Calculated properties

- YPd<sub>4</sub>AuAl<sub>2</sub> (space group I4/mmm): r²SCAN imaginary part of the interband dielectric function at 0.5 eV 39, imaginary part of the interband dielectric function at 0.75 eV 34, imaginary part of the interband dielectric function at 1 eV 28, imaginary part of the interband dielectric function at 1.25 eV 27, imaginary part of the interband dielectric function at 1.5 eV 30, imaginary part of the interband dielectric function at 2 eV 17
- TiV2B4 (space group Immm): r²SCAN imaginary part of the interband dielectric function at 3 eV 16, imaginary part of the interband dielectric function at 5 eV 10
- Ca<sub>2</sub>Ni<sub>4</sub>AlSi<sub>3</sub> (space group P-4m2): r²SCAN imaginary part of the interband dielectric function at 0.5 eV 97, imaginary part of the interband dielectric function at 0.75 eV 49, imaginary part of the interband dielectric function at 1 eV 28, imaginary part of the interband dielectric function at 1.25 eV 20, imaginary part of the interband dielectric function at 1.5 eV 14, imaginary part of the interband dielectric function at 2 eV 11
- Cu4Au3In (space group Pmma): r²SCAN imaginary part of the interband dielectric function at 0.5 eV 92, imaginary part of the interband dielectric function at 0.75 eV 50, imaginary part of the interband dielectric function at 1 eV 26, imaginary part of the interband dielectric function at 1.25 eV 16, imaginary part of the interband dielectric function at 1.5 eV 9.8, imaginary part of the interband dielectric function at 2 eV 8.0